Simulation summary

- OsOCl2 (Immm): r2SCAN+rVV10 net magnetic moment 0.00 μB/atom
- BaYZr2O5N (P1): r²SCAN net magnetic moment 0.00 μB/atom
- Pd6PtZn (Fm-3m): r²SCAN net magnetic moment 0.00 μB/atom
- YCo5P3 (Cmcm): r²SCAN net magnetic moment 0.34 μB/atom